| Compound | Symmetry | Theory | Wavelength (dip in reflectance) [nm] | Reflectance (dip in reflectance) [%] |
|---|---|---|---|---|
| Y2Pd3CuAl4 | P-4m2 | r2SCAN meta-GGA | 400 | 25 |
| Cu₂LaNSn | Cmcm | r2SCAN meta-GGA | 460 | 42 |
| HfPtZn11 | C2/m | r2SCAN meta-GGA | 480 | 52 |
| MgSi₂Y | I4₁/amd | r2SCAN meta-GGA | 440 | 50 |
| InPdRh₂Sc₄ | R3̄m | r2SCAN meta-GGA | 480 | 31 |
| Mg3WRh4 | I4/mmm | r2SCAN meta-GGA | 450 | 50 |
| Ni₆Sc₃Zn₂ | Im3̄m | r2SCAN meta-GGA | 540 | 60 |
| AlMn₂Zr₃ | P4/mmm | r2SCAN meta-GGA | 420 | 47 |
| BaBrEuP | R3m | r2SCAN+rVV10 | 400 | 20 |
| Ca3IrIn3Sn2 | P-62m | r2SCAN meta-GGA | 440 | 43 |
| MgPdZn₄ | F4̄3m | r2SCAN meta-GGA | 690 | 57 |
| Ni2AuIn | P4/mmm | r2SCAN meta-GGA | 410 | 42 |
| Co₅Ni₃ | I4̄m2 | r2SCAN meta-GGA | 520 | 59 |
| GaScY₂ | P4/mmm | r2SCAN meta-GGA | 660 | 48 |
| Cu₂Si | P6̄2m | r2SCAN meta-GGA | 610 | 59 |
| GaHf₄N₂P | P6̄m2 | r2SCAN meta-GGA | 490 | 51 |